First-principles data

Formula  Symmetry  Method  Remark  Result
K4VBr6  Im-3m  r²SCAN+U  -  unit cell volume (Z = 2) 802.8 Å³; volume per atom 36.49 Å³
Ta8Mn7In5  P4/mmm  DFT-r2SCAN  -  unit cell volume 340.4 Å³; number of formula units Z 1
RbSiO  I4/mmm  DFT-r2SCAN  -  unit cell volume 313.9 Å³; number of atoms in the cell 12
TaNbP2  Cm  DFT-PBE  -  unit cell volume 255.5 Å³; number of formula units Z 4
In4Al3P7  R3m  PET-MAD-S 1.6 (machine-learned potential)  -  unit cell volume (hexagonal axes) 983.7 Å³; number of atoms in the cell 42; volume per atom 23.42 Å³
Ga2PSb  Cm  DFT-PBEsol  -  unit cell volume 575.7 Å³; number of formula units Z 6
NbSi  P213  rSCAN  -  unit cell volume 128.0 Å³; number of atoms in the cell 8
Cu5Si  Cmmm  DFT-PBEsol  -  unit cell volume 137.3 Å³; number of atoms in the cell 12
La2PtGe3  P-3m1  DFT-r2SCAN  -  unit cell volume 278.6 Å³; number of formula units Z 2
Ti4Fe3RuAl8  P-43m  DFT-r2SCAN  -  unit cell volume (16 atoms) 217.0 Å³
Mg2CdZnO4  Pmm2  MACE-MPA-0 (machine-learned potential)  -  unit cell volume 86.80 Å³; number of formula units Z 1
wurtzite HgS  P63mc  AM05  -  unit cell volume (4 atoms) 104.1 Å³
Ca2SnS2Se2  I4/mmm  DFT-r2SCAN  -  unit cell volume (14 atoms) 365.2 Å³
FeNi6  R-3m  DFT-r2SCAN  -  unit cell volume (hexagonal axes) 225.1 Å³; number of formula units Z 3
HgGeBi2  I-42d  DFT-PBEsol  -  unit cell volume 551.0 Å³; number of formula units Z 4; volume per atom 34.44 Å³
La3Hf2ScGa6  Cmmm  DFT-PBEsol  doubtful: it relaxed to a cell whose proportions differ from the given one's by over 8%  unit cell volume (Z = 2) 513.8 Å³
CrB-type ScGa  -  PET-OMat-S (machine-learned potential)  -  unit cell volume (8 atoms) 161.6 Å³
ZnBe2Te3  Cc  DFT-HSE06  -  unit cell volume (24 atoms) 585.1 Å³; volume per atom 24.38 Å³
GeRuSe  Pmn21  r²SCAN+rVV10  -  unit cell volume 102.9 Å³; number of formula units Z 2
TiMoS3Se  P3m1  BEEF-vdW  -  unit cell volume 124.7 Å³; number of formula units Z 1
InGaAl4N6  P3m1  DFT-PBEsol  -  unit cell volume 136.8 Å³; number of formula units Z 1
Fr2Sb3  Fmmm  DFT-PBEsol  -  unit cell volume 1946 Å³; number of atoms in the cell 40
RbNa6BiO6  R-3m  DFT-r2SCAN  -  unit cell volume (hexagonal axes, Z = 3) 617.0 Å³; volume per atom 14.69 Å³
Na2FeCdAs2  P-4m2  MACE-MPA-0 (machine-learned potential)  -  unit cell volume (6 atoms) 128.5 Å³; volume per atom 21.41 Å³
4H-ZnS  -  DFT-PBEsol  -  unit cell volume (8 atoms) 153.9 Å³
ferruccite (NaBF4)  Cmcm  DFT-r2SCAN  -  unit cell volume 278.7 Å³; number of formula units Z 4
RbGdS2  P63/mmc  DFT-r2SCAN  -  unit cell volume (8 atoms) 223.9 Å³
ZnGeO3  C2/c  DFT-PBE  -  unit cell volume 503.1 Å³; number of formula units Z 8; volume per atom 12.58 Å³
Sb  C2/m  rVV10  -  unit cell volume (4 atoms) 132.9 Å³
NaAuSe  P4/nmm  MACE-MPA-0 (machine-learned potential)  -  unit cell volume (6 atoms) 136.0 Å³
CuHg3AlO5  P21  DFT-r2SCAN  -  unit cell volume (40 atoms) 560.8 Å³; volume per atom 14.02 Å³
CsCl-type LiAg  Pm-3m  DFT-r2SCAN  -  unit cell volume (Z = 1) 31.04 Å³; volume per atom 15.52 Å³